First-principles data

When conduction electrons in GaAl₃N₄ (space group P4̄3m, #215) is calculated with HSE06 + spin-orbit coupling, the absolute Seebeck coefficient S(T = 900 K) at doping level N = 1e+18 cm⁻³ is -620 μV K⁻¹, the absolute Seebeck coefficient S(T = 900 K) at doping level N = 1e+19 cm⁻³ is -422 μV K⁻¹, the absolute Seebeck coefficient S(T = 900 K) at doping level N = 1e+20 cm⁻³ is -230 μV K⁻¹ and the absolute Seebeck coefficient S(T = 900 K) at doping level N = 1e+21 cm⁻³ is -81 μV K⁻¹.